{"compound": "Cl4F2TiZr", "space_group": "I4/mmm", "method": "vdW-DF-C09", "remark": "doubtful: it includes the strain energy of another functional's geometry", "ZrTiF6–ZrTiCl6 mixing energy (Fm-3m endmembers as reference) [meV atom⁻¹]": -18.83}